## Y8AgGe5 (I-4, no. 82)
r2SCAN results
Y 4d partial density of states at the Fermi level per eV per Y atom: 0.70
Ag 4d partial density of states at the Fermi level per eV per Ag atom: 0.028
Ge 4s partial density of states at the Fermi level per eV per Ge atom: 0.010
Ge 4p partial density of states at the Fermi level per eV per Ge atom: 0.11

## YCoIrGe2 (I-4m2)
r2SCAN results
Y 4d partial density of states at the Fermi level per eV per Y atom: 0.58
Co 3d partial density of states at the Fermi level per eV per Co atom: 0.71
Ir 5d partial density of states at the Fermi level per eV per Ir atom: 0.42
Ge 4s partial density of states at the Fermi level per eV per Ge atom: 0.022
Ge 4p partial density of states at the Fermi level per eV per Ge atom: 0.21

## Nb2Cr3Mn (R-3m, no. 166)
r2SCAN results
Nb 4d partial density of states at the Fermi level per eV per Nb atom: 0.63
Cr 3d partial density of states at the Fermi level per eV per Cr atom: 0.63
Mn 3d partial density of states at the Fermi level per eV per Mn atom: 0.67

## Cu3PSe4 (P-43m, no. 215)
r2SCAN results
Cu 3d partial density of states at the Fermi level per eV per Cu atom: 0.25
P 3p partial density of states at the Fermi level per eV per P atom: 0.041
Se 4p partial density of states at the Fermi level per eV per Se atom: 0.27

## Li2PtP (R3m, no. 160)
r2SCAN results
Pt 5d partial density of states at the Fermi level per eV per Pt atom: 0.35
P 3p partial density of states at the Fermi level per eV per P atom: 0.51

## alpha2-Au3Zn
r2SCAN results
Au 5d partial density of states at the Fermi level per eV per Au atom: 0.053
Zn 3d partial density of states at the Fermi level per eV per Zn atom: 0.003

## Hf2Co2Ir2GaAl (P-4m2, no. 115)
r2SCAN results
Hf 5d partial density of states at the Fermi level per eV per Hf atom: 0.28
Co 3d partial density of states at the Fermi level per eV per Co atom: 0.25
Ir 5d partial density of states at the Fermi level per eV per Ir atom: 0.23
Ga 4s partial density of states at the Fermi level per eV per Ga atom: 0.022
Ga 4p partial density of states at the Fermi level per eV per Ga atom: 0.20
Al 3p partial density of states at the Fermi level per eV per Al atom: 0.21

## Ti3MnIr2 (P4/mmm, no. 123)
r2SCAN results
Ti 3d partial density of states at the Fermi level per eV per Ti atom: 0.75
Mn 3d partial density of states at the Fermi level per eV per Mn atom: 0.21
Ir 5d partial density of states at the Fermi level per eV per Ir atom: 0.85

## Sc2Zn15In2 (R-3m, no. 166)
r2SCAN results
Sc 3d partial density of states at the Fermi level per eV per Sc atom: 0.78
Zn 3d partial density of states at the Fermi level per eV per Zn atom: 0.006
In 5s partial density of states at the Fermi level per eV per In atom: 0.035
In 5p partial density of states at the Fermi level per eV per In atom: 0.17

## TbRhGe (Pnma, no. 62)
r2SCAN results
Tb 5d partial density of states at the Fermi level per eV per Tb atom: 0.43
Rh 4d partial density of states at the Fermi level per eV per Rh atom: 0.40
Ge 4s partial density of states at the Fermi level per eV per Ge atom: 0.026
Ge 4p partial density of states at the Fermi level per eV per Ge atom: 0.32

## Gd2YPt2CuIn3 (Amm2)
r2SCAN results
In 5p partial density of states at the Fermi level per eV per In atom: 0.53

## La2YZnO (P4/mmm, no. 123)
r2SCAN results
La 5d partial density of states at the Fermi level per eV per La atom: 0.99
La 4f partial density of states at the Fermi level per eV per La atom: 0.11
Y 4d partial density of states at the Fermi level per eV per Y atom: 0.83
Zn 3d partial density of states at the Fermi level per eV per Zn atom: 0.014
O 2p partial density of states at the Fermi level per eV per O atom: 0.035

## NiMn2Te6 (P-31m, no. 162)
r2SCAN+rVV10 results
Ni 3d partial density of states at the Fermi level per eV per Ni atom: 0.32
Mn 3d partial density of states at the Fermi level per eV per Mn atom: 0.20
Te 5s partial density of states at the Fermi level per eV per Te atom: 0.012
Te 5p partial density of states at the Fermi level per eV per Te atom: 0.43

## L12 PuPd3
r2SCAN results
Pu 6d partial density of states at the Fermi level per eV per Pu atom: 0.30
Pu 5f partial density of states at the Fermi level per eV per Pu atom: 2.04
Pd 4d partial density of states at the Fermi level per eV per Pd atom: 0.16

## Y6AtO12 (R-3, no. 148)
r2SCAN results
Y 4d partial density of states at the Fermi level per eV per Y atom: 0.004
At 6p partial density of states at the Fermi level per eV per At atom: 0.001
O 2p partial density of states at the Fermi level per eV per O atom: 0.041

## La2GaBi4 (P-4m2, no. 115)
r2SCAN+rVV10 results
La 5d partial density of states at the Fermi level per eV per La atom: 0.28
La 4f partial density of states at the Fermi level per eV per La atom: 0.068
Ga 4s partial density of states at the Fermi level per eV per Ga atom: 0.078
Ga 4p partial density of states at the Fermi level per eV per Ga atom: 0.15
Bi 6s partial density of states at the Fermi level per eV per Bi atom: 0.030
Bi 6p partial density of states at the Fermi level per eV per Bi atom: 0.23

## Y5Pd6In11 (Cmmm)
r2SCAN results
Y 4d partial density of states at the Fermi level per eV per Y atom: 0.52
Pd 4d partial density of states at the Fermi level per eV per Pd atom: 0.18
In 5s partial density of states at the Fermi level per eV per In atom: 0.041
In 5p partial density of states at the Fermi level per eV per In atom: 0.25

## Sc2FeSn2 (C2/m)
r2SCAN results
Sc 3d partial density of states at the Fermi level per eV per Sc atom: 0.68
Fe 3d partial density of states at the Fermi level per eV per Fe atom: 0.60
Sn 5s partial density of states at the Fermi level per eV per Sn atom: 0.010
Sn 5p partial density of states at the Fermi level per eV per Sn atom: 0.15

## Hf2ZrSb (Cmcm, no. 63)
r2SCAN results
Hf 5d partial density of states at the Fermi level per eV per Hf atom: 0.84
Zr 4d partial density of states at the Fermi level per eV per Zr atom: 1.12
Sb 5s partial density of states at the Fermi level per eV per Sb atom: 0.016
Sb 5p partial density of states at the Fermi level per eV per Sb atom: 0.11

## Hf2ZrNi2Pt2As4 (Pm, no. 6)
r2SCAN results
Hf 5d partial density of states at the Fermi level per eV per Hf atom: 0.27
Zr 4d partial density of states at the Fermi level per eV per Zr atom: 0.36
Ni 3d partial density of states at the Fermi level per eV per Ni atom: 0.33
Pt 5d partial density of states at the Fermi level per eV per Pt atom: 0.12
As 4s partial density of states at the Fermi level per eV per As atom: 0.010
As 4p partial density of states at the Fermi level per eV per As atom: 0.10

## FeCo2 (Cmcm)
r2SCAN results
Fe 3d partial density of states at the Fermi level per eV per Fe atom: 0.42
Co 3d partial density of states at the Fermi level per eV per Co atom: 0.67

## Rh3Zn7 (C2/m, no. 12)
r2SCAN results
Rh 4d partial density of states at the Fermi level per eV per Rh atom: 0.37
Zn 3d partial density of states at the Fermi level per eV per Zn atom: 0.007

## Th7Os3 (P6_3mc, no. 186)
r2SCAN results
Th 6d partial density of states at the Fermi level per eV per Th atom: 0.81
Th 5f partial density of states at the Fermi level per eV per Th atom: 0.23
Os 5d partial density of states at the Fermi level per eV per Os atom: 0.29

## ScTaRuRh (F-43m, no. 216)
r2SCAN results
Sc 3d partial density of states at the Fermi level per eV per Sc atom: 0.40
Ta 5d partial density of states at the Fermi level per eV per Ta atom: 0.90
Ru 4d partial density of states at the Fermi level per eV per Ru atom: 0.57
Rh 4d partial density of states at the Fermi level per eV per Rh atom: 0.91

## Ta5B6 (Cmmm, no. 65)
r2SCAN results
Ta 5d partial density of states at the Fermi level per eV per Ta atom: 0.41
B 2p partial density of states at the Fermi level per eV per B atom: 0.062

## InSn2Bi (P4/mmm, no. 123)
r2SCAN+rVV10 results
In 5s partial density of states at the Fermi level per eV per In atom: 0.12
In 5p partial density of states at the Fermi level per eV per In atom: 0.17
Sn 5s partial density of states at the Fermi level per eV per Sn atom: 0.050
Sn 5p partial density of states at the Fermi level per eV per Sn atom: 0.34
Bi 6s partial density of states at the Fermi level per eV per Bi atom: 0.022
Bi 6p partial density of states at the Fermi level per eV per Bi atom: 0.43

## YCoNi2Ga4 (R-3m, no. 166)
r2SCAN results
Y 4d partial density of states at the Fermi level per eV per Y atom: 0.59
Co 3d partial density of states at the Fermi level per eV per Co atom: 0.67
Ni 3d partial density of states at the Fermi level per eV per Ni atom: 0.44
Ga 4s partial density of states at the Fermi level per eV per Ga atom: 0.029
Ga 4p partial density of states at the Fermi level per eV per Ga atom: 0.24

## Ba3Ag2Zn (P4/mmm, no. 123)
r2SCAN results
Ba 5d partial density of states at the Fermi level per eV per Ba atom: 1.21
Ag 4d partial density of states at the Fermi level per eV per Ag atom: 0.037
Zn 3d partial density of states at the Fermi level per eV per Zn atom: 0.007

## WRhPd (Cmcm, no. 63)
r2SCAN results
W 5d partial density of states at the Fermi level per eV per W atom: 0.75
Rh 4d partial density of states at the Fermi level per eV per Rh atom: 0.42
Pd 4d partial density of states at the Fermi level per eV per Pd atom: 0.34

## Sc5Ag4Au (P4/mmm, no. 123)
r2SCAN results
Sc 3d partial density of states at the Fermi level per eV per Sc atom: 0.88
Ag 4d partial density of states at the Fermi level per eV per Ag atom: 0.065
Au 5d partial density of states at the Fermi level per eV per Au atom: 0.084

## ScAu8Al2 (C2/m, no. 12)
r2SCAN results
Sc 3d partial density of states at the Fermi level per eV per Sc atom: 0.56
Au 5d partial density of states at the Fermi level per eV per Au atom: 0.065
Al 3p partial density of states at the Fermi level per eV per Al atom: 0.27

## Y2ZrGaN (P4/mmm)
r2SCAN results
Y 4d partial density of states at the Fermi level per eV per Y atom: 0.49
Zr 4d partial density of states at the Fermi level per eV per Zr atom: 0.75
Ga 4s partial density of states at the Fermi level per eV per Ga atom: 0.006
Ga 4p partial density of states at the Fermi level per eV per Ga atom: 0.047
N 2p partial density of states at the Fermi level per eV per N atom: 0.044